Calculated properties

TPSS predicts that Ca2AuIn (#123) (remark: doubtful) has a mean magnitude of the group velocity on the Fermi surface of 5.294 10⁵ m/s.
hybrid DFT (HSE06) predicts that Pd2CuIn (#123) (fixed Ag2CuIn cell) (remark: doubtful) has a mean magnitude of the group velocity on the Fermi surface of 7.358 10⁵ m/s.